Computed values

| Compound | Symmetry | Case | Functional | Remark | Result |
|---|---|---|---|---|---|
| Cl6 Hg3 Se2 Zr1 | P2₁/c | - | r²SCAN+rVV10 | - | specific heat capacity at constant volume c_V (T = 298 K) 0.268 kJ/(kg K) |
| Ag1 Ba1 La1 O4 | I4mm | - | r²SCAN | - | density ρ 6.849 g/cc; average nearest-neighbor distance ⟨d_NN⟩ 2.194 angstrom; average distance between Ag and its 6 nearest neighbours 2.135 angstrom |
| Ba2Pt4InAs3 | P-4m2 | - | r²SCAN | - | CIE 1976 lightness 76; a* -2; CIE 1976 b* coordinate 14; C* 14 |
| clinopyroxene MgGeO3 | C2/c | interstitial Mg | r²SCAN with HSE06 band edges | further charges may be stable | transition level (0/+2) above E_v 3.05 eV; transition level (0/+2) below E_c 1.54 eV |
| Br2 Mg1 | P3̄m1 | - | r²SCAN+rVV10 | - | exfoliation energy 11.6 meV Å⁻²; non-dispersion part of the exfoliation energy 2.01 meV Å⁻² |
| K5Te3 | I4/m | - | r²SCAN + spin-orbit coupling | The undoped crystal's own electrons and holes change the coefficient by 10 μV/K or more up to 10¹⁹ per cm³ at 300 K, up to 10²¹ at 600 K and up to 10²¹ at 900 K, and the second set's often at heavier doping and lower temperature too. Those values, of which some even have their sign reversed, hang on the gap, and on giving electrons and holes the same relaxation time. r2SCAN usually makes a gap too narrow. HSE06 gives these bands a gap of 0.75 eV; The holes are so heavy that they may hop rather than move in bands, which the calculation assumes | Seebeck coefficient S_a of the undoped material at 300 K 734 μV/K; Seebeck coefficient S_a of the undoped material at 600 K 482 μV/K; Seebeck coefficient S_a of the undoped material at 900 K 401 μV/K; thermopower S (undoped, c direction, 300 K) -586 μV/K; thermopower S (undoped, c direction, 600 K) -310 μV/K; thermopower S (undoped, c direction, 900 K) -214 μV/K |
| Mg3 Ni2 Rh1 | P4/mmm | - | GGA-PBEsol | - | lowest optical-branch frequency at the BZ center (negative for an imaginary mode) 119.3 cm-1 |
| Au2 Ba2 Mg3 | C2/m | - | r²SCAN | - | elastic stiffness C44 24.5 GPa; elastic stiffness C55 12.8 GPa; elastic stiffness C66 19.6 GPa; elastic stiffness C15 0.9 GPa; elastic stiffness C25 -0.7 GPa; elastic stiffness C35 0.0 GPa |
| As2 F2 O6 Zr1 | P3̄m1 | - | SevenNet-0+D3(BJ) (machine-learned potential) | - | lowest optical-branch frequency at the BZ center (negative for an imaginary mode) -31.03 cm-1 |
| As2 Cu1 O8 Sr2 | C2/m | - | r²SCAN+U | - | formation enthalpy -2.13 eV per atom |
| VWAl | P3m1 | - | r²SCAN | - | bulk modulus K 207 GPa |
| α-quartz GeO2 | P3121 | N on O's site next to N on O's site | PBE0 | - | pairing energy for (N_O–N_O) (q = +1) formed from N_O (q = 0) + N_O (q = +1) (positive if bound) 2.90 eV; pairing energy for (N_O–N_O) (q = 0) formed from N_O (q = 0) + N_O (q = 0) (positive if bound) 1.18 eV; pairing energy for (N_O–N_O) (q = -2) formed from N_O (q = -1) + N_O (q = -1) (positive if bound) -0.51 eV |
| CaMnZnH6 | P63/mmc | - | r²SCAN | - | magnetic moment per atom 0.00 μ_B/atom |
| 1L-CaI₂/1L-W₀.₅Mo₀.₅Te₂ | - | - | r²SCAN+rVV10 with HSE06 band edges | this method failed a lab check: barrier for holes | hole barrier from W0.5Mo0.5Te2 into CaI2 2.21 eV |
| Co5 In1 Se8 | C2/m | - | r²SCAN | - | magnetic moment per atom 0.00 μ_B/atom |
| Mn2 Se6 Ti1 | C2/m | - | r²SCAN+rVV10 | - | EFG tensor eigenvalue V_zz for Mn -0.96 ×10²¹ V/m²; EFG asymmetry parameter η at the Mn site 0.88; magnitude of C_Q(Mn) 7.62 MHz; frequency of the uppermost Mn NQR line 2.06 MHz; EFG tensor eigenvalue V_zz for Ti -1.85 ×10²¹ V/m²; EFG asymmetry parameter η at the Ti site 0.02 |
| Mg6 S2 Se1 Te3 | P31m | biaxially strained by +0.5% in the (0001) plane | r²SCAN | - | electron band mass 0.25 m_0 |
| N6 Np1 Sc5 | C2/m | - | r²SCAN | - | number of electrons in occupied 2p states per N atom 4.1; E_F-referenced center of mass of the occupied N 2p partial DOS -3.83 eV |
| C4 Mo1 V3 | Imma | - | HISS | - | density of states N(E) averaged over approximately E_F ± 0.4 eV 0.411 states/eV per atom |
| ordered Mg₀.₅Cd₀.₅O | R3̄m | - | r²SCAN | - | electron effective mass in the lightest direction 0.24 m_0; largest principal value of the conduction-band effective mass tensor 0.27 m_0; CB to CB+1 separation ΔE at the CBM k-point 4.78 eV; minimum interband spacing to the next-higher band over near-edge electron states 4.69 eV; absolute CBM offset between spin channels 0.00 eV; lowest hole effective mass in any crystal direction 0.78 m_0 |
| I222 Ag2BaSnS4(001) on F-43m YPtSb(110) | - | - | r²SCAN+rVV10 | - | interface separation energy 1.36 J/m2; minimum interfacial distance 2.54 angstrom; dipole-induced potential shift at the interface 1.05 eV |
| NaFeW2O8 | P2/c | - | r²SCAN+U | - | density ρ 6.76 g/cc; ΔE vs. competing phases -15 meV/atom |
| K2 O3 Ti1 | Cmcm | substitutional chlorine on the oxygen site (Cl_O), growth environment most conducive to this defect, lattice site 4c (0, 0.84, 0.25) | r²SCAN with HSE06 band edges | - | ΔE_f(q = 0) with the Fermi energy at the VBM 2.19 eV; ΔE_f(q = -1) with the Fermi energy at the VBM 7.29 eV |
| Au2Al2Bi | I4/mmm | - | r²SCAN | - | magnitude of C_Q(Bi) 115 MHz; frequency of the uppermost Bi NQR line 19.1 MHz |